First-principles data

Compound  Space group  Functional  Conventional cell volume (Z = 2) [Å³]  Volume per atom [Å³]
CoCu4Ti7  Cmm2  r2SCAN  354.6  14.77